DFT results

We ran r²SCAN on AgZn2AlS4 (I-42m, No. 121) and found that its temperature coefficient of the band gap at room temperature is -0.48 meV/K, its energy gap shift due to zero-point motion is -144 meV, its ΔEg at room temperature relative to the static-lattice gap is -223 meV, its band gap shift ΔEg at room temperature relative to 0 K is -79 meV and its ⟨ε∞⟩ is 5.40.
We ran r²SCAN on Ti2Co3Ni3 (Pmmm, No. 47) and found that its shear modulus μ is 110 GPa, its elastic modulus (E) is 278 GPa, its lateral contraction ratio ν is 0.27, its mass density is 8.13 g cm⁻³, its bulk modulus under hydrostatic loading is 198 GPa and its A^U is 0.94.
We ran r²SCAN with hybrid band edges on the BeO/GaN interface (remark: a learned potential made the glass; this method failed a lab check: barrier for electrons) and found that its electron barrier height is 3.13 eV.
When Ba2SbAs (Cm, No. 8) is calculated with r²SCAN+rVV10, the As 4s orbital occupancy per atom is 1.8, the barycentre of the filled part of the As 4s band referenced to the Fermi energy is -10.37 eV, the As 4p orbital occupancy per atom is 4.5 and the barycentre of the filled part of the As 4p band referenced to the Fermi energy is -2.27 eV.
We ran r²SCAN+rVV10 on NaCu2ThCl8 (P-1, No. 2) and found that its nearest-neighbour Cu–Cl distance is 2.23 Å, its nearest-neighbour Th–Cl distance is 2.64 Å and its nearest-neighbour Na–Cl distance is 2.74 Å.
When Zn on InAlAs2(001) is calculated with r²SCAN with HSE06 band edges (remark: this method failed a lab check: a barrier's change between two contacts on one III–V crystal; this method failed a lab check: a barrier's change between two nitrides or other such compounds on Si or Ge), the Schottky barrier height for electrons is 0.55 eV and the Schottky barrier height for holes is 0.81 eV.
We ran r²SCAN+rVV10 on CsLiIn2Br8 (R32, No. 155) and found that its electron band mass is 0.50 m_0.
When the N_O defect in Bi2P4O13 (C2/c, No. 15) (site multiplicity 4, Wyckoff letter e, coordinates 0 0.27 0.25) is calculated with r²SCAN with HSE06 band edges, the (0/+) charge transition level above the VBM is 0.80 eV, the (0/+) charge transition level below the CBM is 5.54 eV, the (-/0) charge transition level above the VBM is 1.95 eV and the (-/0) charge transition level below the CBM is 4.38 eV.
We ran r²SCAN on antiperovskite Mn4N and found that its root-mean-square displacement of Mn along one axis at 0 K is 0.043 Å and its root-mean-square displacement of N along one axis at 0 K is 0.050 Å.
We ran r²SCAN + spin-orbit coupling on K2CdPb (Cmcm) (remark: The undoped crystal's own electrons and holes change the coefficient by 10 μV/K or more up to 10¹⁸ per cm³ at 300 K, up to 10²⁰ at 600 K and up to 10²⁰ at 900 K, and the second set's often at heavier doping and lower temperature too. Those values, of which some even have their sign reversed, hang on the gap, and on giving electrons and holes the same relaxation time. r2SCAN usually makes a gap too narrow. HSE06 gives these bands a gap of 0.36 eV) and found that its thermopower S (undoped, c direction, 300 K) is -237 μV K⁻¹, its thermopower S (undoped, c direction, 600 K) is -201 μV K⁻¹ and its thermopower S (undoped, c direction, 900 K) is -187 μV K⁻¹.
When ZrTa2MoB4 (Pmm2) is calculated with PBEsol (remark: without LO-TO splitting), the highest phonon wavenumber at q = 0 (without LO–TO splitting) is 694 1/cm.
We ran r²SCAN on TmPdGe (Imm2) and found that its average Bader charge of Tm is 1.66 e, its average Bader charge of Pd is -1.03 e and its average Bader charge of Ge is -0.64 e.
When TiTaCAs (P6_3mc, No. 186) is calculated with r²SCAN, the real part of the dielectric constant at a wavelength of 633 nm is 1.3 and the imaginary part of the dielectric constant at a wavelength of 633 nm is 19.
When AgMn2S4 (P2/m, No. 10) is calculated with r²SCAN, the Ag atomic magnetic moment μ(Ag) is -0.06 μB.
We ran r²SCAN on Ag4Hf3S8 (P4332) and found that its mass density is 6.35 g cm⁻³, its decomposition energy (negative if stable) is 38 meV atom⁻¹ and its crystal binding energy relative to isolated atoms is 4.71 eV atom⁻¹.
When a sheet of Nb3Br8 (P-3m1, No. 164) (2-layer slab) is calculated with r²SCAN+D3(BJ), the cleavage energy is 0.31 J/m².
When MoMn2GeN (P4/mmm, No. 123) is calculated with r²SCAN, the intraband plasma frequency is 4.18 eV, the Fermi velocity vF (rms) is 3.89 ×10⁵ m/s, the resistivity–mean free path product (ρλ) is 11.8 ×10⁻¹⁶ Ω m², the minimum unscreened plasma frequency is 4.10 eV, the max. plasma freq. is 4.32 eV and the ρ × λ (best axis) is 11.2 ×10⁻¹⁶ Ω m².
We ran r²SCAN+rVV10 on GaSiO3 (C2/c) and found that its volume per atom is 11.1 Å³/atom.
We ran HSE06 on a nearest-neighbor K_i–Mg_Si pair in alpha-quartz SiO2 (P3_221, No. 154) and found that its (-/0) charge transition level above the VBM is 2.24 eV and its (-/0) charge transition level below the CBM is 5.54 eV.
We ran PET-OMat-S (machine-learned potential) on InGaSe2 (R-3m, No. 166) and found that its volume per atom is 24.4 Å³/atom.
We ran r²SCAN on BaSi2O5 (C2/c, No. 15) and found that its elastic stiffness constant C11 is 126 GPa, its elastic stiffness constant C12 is 22.8 GPa, its elastic stiffness constant C13 is 37.9 GPa, its elastic stiffness constant C22 is 87.0 GPa, its elastic stiffness constant C23 is 39.1 GPa and its elastic stiffness constant C33 is 104 GPa.
We ran r²SCAN on ThAl3 (P63/mmc) and found that its Th 6d orbital occupancy per atom is 3.2, its barycentre of the filled part of the Th 6d band referenced to the Fermi energy is -2.53 eV, its Th 5f orbital occupancy per atom is 0.4, its barycentre of the filled part of the Th 5f band referenced to the Fermi energy is -1.32 eV, its Al 3p orbital occupancy per atom is 2.0 and its barycentre of the filled part of the Al 3p band referenced to the Fermi energy is -3.30 eV.
We ran r²SCAN on La2NiGa (P2_1/m, No. 11) and found that its ρλ figure of merit along the worst transport axis is 44.8 ×10⁻¹⁶ Ω m².
When a random alloy of ZrGexSi1−xO4 (x = 0.9) (I4_1/a, No. 88) is calculated with HSE06, the calculated Eg^SOC is 5.80 eV, the calculated smallest valence-to-conduction band separation at the same k-point is 6.02 eV and the calculated bandgap bowing coefficient b is 0.14 eV.
We ran r²SCAN on AgSc5S8 (F-43m, No. 216) and found that its maximum Pockels coefficient r_max is 0.74 pm/V, its max. electro-optic FOM (n³r) is 12.6 pm/V, its highest n³r normalized by the relative permittivity in the field direction is 0.91 pm/V and its refractive index is 2.573.
We ran r²SCAN+rVV10 with HSE06 band edges on the v_P defect in MgSnAsP (I2_12_12_1, No. 24) (in the growth limit that most favours this defect) and found that its energy of formation for net charge +1 with the electron chemical potential at the VBM is 1.23 eV, its energy of formation for net charge 0 with the electron chemical potential at the VBM is 1.89 eV, its energy of formation for net charge -1 with the electron chemical potential at the VBM is 2.77 eV and its energy of formation for net charge -2 with the electron chemical potential at the VBM is 4.98 eV.
In experiments on ZnF2 (P42/mnm), the formation enthalpy is -764.4 kJ/mol (298 K, fluorine bomb calorimetry). When ZnF2 (Cmce, No. 64) is calculated with r²SCAN+rVV10, the formation energy per atom is -2.52 eV atom⁻¹.
We ran r²SCAN+U on KLiNp2Br8 (P-1, No. 2) and found that its μ0M is 0.22 T.
When Rb2NaBiCl6 (P2_1/c, No. 14) is calculated with r²SCAN+rVV10, the Rb 4p orbital occupancy per atom is 6.0, the rubidium 4p band centre (filled states only, valence band top at zero) is -8.76 eV, the Bi 6s orbital occupancy per atom is 2.0, the bismuth 6s band centre (filled states only, valence band top at zero) is -8.60 eV, the Bi 6p orbital occupancy per atom is 1.8 and the Cl 3p orbital occupancy per atom is 5.6.
When Ta3Rh4Cu (Pmma, No. 51) is calculated with r²SCAN, the ρλ figure of merit along the worst transport axis is 18.9 ×10⁻¹⁶ Ω m².
We ran HSE06 + spin-orbit coupling on electrons in ZnBeTe2 (Pmn2_1, No. 31) and found that its highest power factor normalised by the relaxation time at room temperature with a Seebeck coefficient of magnitude no less than 100 microvolts per K is 8.9 ×10¹⁰ W/(m K² s) and its highest power factor normalised by the relaxation time at 600 K with a Seebeck coefficient of magnitude no less than 100 microvolts per K is 43 ×10¹⁰ W/(m K² s).
When NbWV2Ge2 (P4mm, No. 99) is calculated with PBEsol+DMFT, the largest paramagnetic-state d-shell local moment at long times is 0.174 μB, the maximum equal-time d-shell moment is 1.812 μB and the quasiparticle mass enhancement 1/Z is 1.151.